Computed values

Compound, Space group, Functional, Result
MgZr3N, Pmmm, r2SCAN, ε2 at 0.5 eV excluding the intraband (Drude) term 32; ε2 at 0.75 eV excluding the intraband (Drude) term 31; ε2 at 1 eV excluding the intraband (Drude) term 26; ε2 at 1.25 eV excluding the intraband (Drude) term 29; ε2 at 1.5 eV excluding the intraband (Drude) term 29; ε2 at 2 eV excluding the intraband (Drude) term 22
Ba2Pd4CuGa3, No. 115, r2SCAN, ε2 at 0.5 eV excluding the intraband (Drude) term 68; ε2 at 0.75 eV excluding the intraband (Drude) term 48; ε2 at 1 eV excluding the intraband (Drude) term 31; ε2 at 1.25 eV excluding the intraband (Drude) term 22; ε2 at 1.5 eV excluding the intraband (Drude) term 18; ε2 at 2 eV excluding the intraband (Drude) term 13
LaPd3Al5, No. 63, r2SCAN, ε2 at 0.5 eV excluding the intraband (Drude) term 85; ε2 at 0.75 eV excluding the intraband (Drude) term 61; ε2 at 1 eV excluding the intraband (Drude) term 43; ε2 at 1.25 eV excluding the intraband (Drude) term 28; ε2 at 1.5 eV excluding the intraband (Drude) term 18; ε2 at 2 eV excluding the intraband (Drude) term 12
VFe6Rh, P4/mmm, r2SCAN, ε2 at 0.5 eV excluding the intraband (Drude) term 49; ε2 at 0.75 eV excluding the intraband (Drude) term 44; ε2 at 1 eV excluding the intraband (Drude) term 31; ε2 at 1.25 eV excluding the intraband (Drude) term 30; ε2 at 1.5 eV excluding the intraband (Drude) term 30; ε2 at 2 eV excluding the intraband (Drude) term 28
Y2Ga3Sn3, No. 47, r2SCAN, ε2 at 0.5 eV excluding the intraband (Drude) term 79; ε2 at 0.75 eV excluding the intraband (Drude) term 61; ε2 at 1 eV excluding the intraband (Drude) term 55; ε2 at 1.25 eV excluding the intraband (Drude) term 45; ε2 at 1.5 eV excluding the intraband (Drude) term 39; ε2 at 2 eV excluding the intraband (Drude) term 28
Ba2PdZn6, No. 164, r2SCAN, ε2 at 0.5 eV excluding the intraband (Drude) term 74; ε2 at 0.75 eV excluding the intraband (Drude) term 45; ε2 at 1 eV excluding the intraband (Drude) term 33; ε2 at 1.25 eV excluding the intraband (Drude) term 25; ε2 at 1.5 eV excluding the intraband (Drude) term 22; ε2 at 2 eV excluding the intraband (Drude) term 14
LuPtSi, Pnma, r2SCAN, ε2 at 3 eV excluding the intraband (Drude) term 11; ε2 at 5 eV excluding the intraband (Drude) term 9.1
Sr2Ag3Ga, No. 69, r2SCAN, ε2 at 3 eV excluding the intraband (Drude) term 3.9; ε2 at 5 eV excluding the intraband (Drude) term 3.8
CuAu4Zn2Sn, No. 166, r2SCAN, ε2 at 0.5 eV excluding the intraband (Drude) term 112; ε2 at 0.75 eV excluding the intraband (Drude) term 87; ε2 at 1 eV excluding the intraband (Drude) term 45; ε2 at 1.25 eV excluding the intraband (Drude) term 30; ε2 at 1.5 eV excluding the intraband (Drude) term 18; ε2 at 2 eV excluding the intraband (Drude) term 9.6
Sr2GaBr, No. 11, r²SCAN+rVV10, ε2 at 0.5 eV excluding the intraband (Drude) term 9.3; ε2 at 0.75 eV excluding the intraband (Drude) term 13; ε2 at 1 eV excluding the intraband (Drude) term 14; ε2 at 1.25 eV excluding the intraband (Drude) term 15; ε2 at 1.5 eV excluding the intraband (Drude) term 14; ε2 at 2 eV excluding the intraband (Drude) term 12
Zr4CoP, No. 124, r2SCAN, ε2 at 0.5 eV excluding the intraband (Drude) term 95; ε2 at 0.75 eV excluding the intraband (Drude) term 57; ε2 at 1 eV excluding the intraband (Drude) term 45; ε2 at 1.25 eV excluding the intraband (Drude) term 36; ε2 at 1.5 eV excluding the intraband (Drude) term 28; ε2 at 2 eV excluding the intraband (Drude) term 21
Ba2Sr, No. 71, r2SCAN, ε2 at 3 eV excluding the intraband (Drude) term 4.1; ε2 at 5 eV excluding the intraband (Drude) term 1.7
Mg2AuZn, No. 123, r2SCAN, ε2 at 3 eV excluding the intraband (Drude) term 3.4; ε2 at 5 eV excluding the intraband (Drude) term 2.4
platinum digermanide, No. 2, r2SCAN, ε2 at 0.5 eV excluding the intraband (Drude) term 35; ε2 at 0.75 eV excluding the intraband (Drude) term 34; ε2 at 1 eV excluding the intraband (Drude) term 33; ε2 at 1.25 eV excluding the intraband (Drude) term 27; ε2 at 1.5 eV excluding the intraband (Drude) term 24; ε2 at 2 eV excluding the intraband (Drude) term 23
Nb3WMo, C2/m, r2SCAN, ε2 at 0.5 eV excluding the intraband (Drude) term 71; ε2 at 0.75 eV excluding the intraband (Drude) term 45; ε2 at 1 eV excluding the intraband (Drude) term 32; ε2 at 1.25 eV excluding the intraband (Drude) term 26; ε2 at 1.5 eV excluding the intraband (Drude) term 25; ε2 at 2 eV excluding the intraband (Drude) term 24
TaRu2Pd, P4/mmm, r2SCAN, ε2 at 3 eV excluding the intraband (Drude) term 27; ε2 at 5 eV excluding the intraband (Drude) term 10
Y2Cu2Se, No. 166, r2SCAN, ε2 at 3 eV excluding the intraband (Drude) term 6.9; ε2 at 5 eV excluding the intraband (Drude) term 5.2
Mg3Ir3Zn2B, No. 189, r2SCAN, ε2 at 0.5 eV excluding the intraband (Drude) term 36; ε2 at 0.75 eV excluding the intraband (Drude) term 25; ε2 at 1 eV excluding the intraband (Drude) term 28; ε2 at 1.25 eV excluding the intraband (Drude) term 17; ε2 at 1.5 eV excluding the intraband (Drude) term 13; ε2 at 2 eV excluding the intraband (Drude) term 17
MgNiAl4, No. 63, r2SCAN, ε2 at 3 eV excluding the intraband (Drude) term 16; ε2 at 5 eV excluding the intraband (Drude) term 4.5
Ba3Au3In8, No. 71, r2SCAN, ε2 at 3 eV excluding the intraband (Drude) term 11; ε2 at 5 eV excluding the intraband (Drude) term 4.3
Ca4Rh2Zn3, No. 12, r2SCAN, ε2 at 0.5 eV excluding the intraband (Drude) term 67; ε2 at 0.75 eV excluding the intraband (Drude) term 44; ε2 at 1 eV excluding the intraband (Drude) term 29; ε2 at 1.25 eV excluding the intraband (Drude) term 23; ε2 at 1.5 eV excluding the intraband (Drude) term 16; ε2 at 2 eV excluding the intraband (Drude) term 10
Sr2Ag3Zn4In, No. 115, r2SCAN, ε2 at 0.5 eV excluding the intraband (Drude) term 87; ε2 at 0.75 eV excluding the intraband (Drude) term 49; ε2 at 1 eV excluding the intraband (Drude) term 34; ε2 at 1.25 eV excluding the intraband (Drude) term 31; ε2 at 1.5 eV excluding the intraband (Drude) term 22; ε2 at 2 eV excluding the intraband (Drude) term 11
kappa-phase Zr9Mo4B, -, r2SCAN, ε2 at 0.5 eV excluding the intraband (Drude) term 96; ε2 at 0.75 eV excluding the intraband (Drude) term 66; ε2 at 1 eV excluding the intraband (Drude) term 50; ε2 at 1.25 eV excluding the intraband (Drude) term 40; ε2 at 1.5 eV excluding the intraband (Drude) term 37; ε2 at 2 eV excluding the intraband (Drude) term 30
Ba2Pd4Zn3In, No. 115, r2SCAN, ε2 at 0.5 eV excluding the intraband (Drude) term 88; ε2 at 0.75 eV excluding the intraband (Drude) term 47; ε2 at 1 eV excluding the intraband (Drude) term 32; ε2 at 1.25 eV excluding the intraband (Drude) term 24; ε2 at 1.5 eV excluding the intraband (Drude) term 22; ε2 at 2 eV excluding the intraband (Drude) term 12